Calculated properties

- Nb2Ru5GaB2 (P4/mbm): DFT-r2SCAN mean interband ε2 from 800 to 2500 nm 21
- CaPt4Si2 (P4_2/mnm): HSE12 density of states within about 0.4 eV of the Fermi level 0.277 states/eV per atom
- YGaAl6N8 (P-42m), neutral aluminum monovacancy (site 1 of 3), 32-atom cell: DFT-HSE06 (remark: doubtful: the cell, or its vacuum, may be too small for this result) calculated widest gap near the Fermi level 1.329 eV, calculated gap between filled and empty levels 1.329 eV, net spin moment of the cell 1 μB, largest spin moment on one atom 0.349 μB
- Bi2MnRuO8 (Cmmm), at 600 K: r2SCAN+U (remark: metallic, and in good metals electrons carry most of the heat; the lattice part leaves out scattering by electrons, so may be too high) lattice thermal conductivity (a) 4.3 W/(m K), lattice thermal conductivity (b) 3.1 W/(m K), lattice thermal conductivity (c) 4.4 W/(m K)
- MnCo2Al (Fm-3m), -0.8% biaxial strain in the (001) plane: MACE-MPA-0 (machine-learned potential) volume 11.6 Å³ per atom
- TaPtAl (F-43m), -2.4% uniaxial strain along [110]: DFT-HSE06 calculated band gap 0.85 eV
- ZnNi2IrO6 (R3): DFT-HSE06 calculated least direct gap 1.08 eV
- rock-salt HfN (Fm-3m), P in dilute solid solution: DFT-r2SCAN (remark: it replaces N; with a chemical potential of -3.23 eV for the replaced atom) heat of solution from its element 0.29 eV
- NiS3O9 (Cc): r2SCAN+U elastic constant (C11) 44.3 GPa, elastic constant (C12) 19.9 GPa, elastic constant (C13) 17.4 GPa, elastic constant (C22) 48.8 GPa, elastic constant (C23) 19.6 GPa, elastic constant (C33) 71.5 GPa
- CeTh3O8 (Pm-3m): DFT-HSE06 calculated least direct gap 3.53 eV, calculated band gap with spin-orbit coupling 3.33 eV, calculated least direct gap with spin-orbit coupling 3.35 eV
- AgGaGeS4 (P1): DFT-r2SCAN net magnetic moment 0.00 μB per atom
- CaTiV2O8 (P21/m), temperature: 300: Boltzmann equation in r2SCAN mean width of the phonons, as a share of their frequency, at 300 K by the Boltzmann equation in r2SCAN 9.26 %
- MnRhVSe4 (P1): DFT-r2SCAN elastic constant (C45) 2.5 GPa, elastic constant (C46) 0.6 GPa, elastic constant (C56) 8.5 GPa
- Sc5BS4 (I4/m): r2SCAN, from the Fermi surface mean plasma frequency 4.11 eV
- SnSi3CGe3 (Amm2): DFT (LDA) (remark: doubtful: it includes the strain energy of another functional's geometry) formation energy 0.38 eV per atom
- Y3Pt4In7 (C2/m): DFT-r2SCAN states at Fermi level with spin-orbit coupling 0.38 per eV per atom
- Ni3PS (P2_1/m): DFT-r2SCAN electrons per atom (filled shells, Ni 3d) 8.8, band centre from the Fermi level (filled shells, Ni 3d) -2.45 eV, electrons per atom (filled shells, P 3p) 3.8, band centre from the Fermi level (filled shells, P 3p) -5.41 eV, electrons per atom (filled shells, S 3p) 4.6, band centre from the Fermi level (filled shells, S 3p) -5.14 eV
- ferroelectric orthorhombic ZrO2(100)/SrSe(100) interface: r2SCAN+rVV10 with HSE06 band edges valence offset (film less substrate) -2.66 eV, conduction offset (film less substrate) -0.10 eV
- CsNaOsCl6 (C2): r2SCAN+rVV10 sizes of spin moments (with spin-orbit coupling, Os) 1.11 μB
- Ca2EuV2O8 (R-3m): DFT-r2SCAN energy above hull 9 meV/atom, cohesive energy 6.04 eV/atom, density 4.55 g/cm³
- Ga2(HPO3)3 (P6_3/m): DFT-r2SCAN elastic constant (C11) 43.7 GPa, elastic constant (C12) 18.8 GPa, elastic constant (C13) 16.5 GPa, elastic constant (C33) 170 GPa, elastic constant (C44) 25.5 GPa
- CrNi7 (Fm-3m): PBEsol+DMFT largest lasting moment of a d shell in the paramagnet 2.775 μB, largest instantaneous moment of a d shell 3.246 μB
- RaPb2TeSe2 (P-3m1), (01-11) slab: r2SCAN+rVV10 surface energy 0.42 J/m²
- CeCoO3 (Cmcm): r2SCAN+U electron density of states mass 38 m_e, effective density of conduction states at 300 K 5.8e+21 per cm³, distance to the next conduction band of its spin 0.00 eV, hole mass 3.0 m_e, hole density of states mass 5.8 m_e, effective density of valence states at 300 K 3.5e+20 per cm³